Calculated properties

## Pt/Pd/Ir(111) at 110 °C
RPBE harmonic vibrations results
metal–CO stretching wavenumber at the top site: 474 cm^-1